First-principles data

Ag1 As1 Ca1 O4 in No. 82
functional: DFT (r2SCAN)
electron effective mass: 0.51 m₀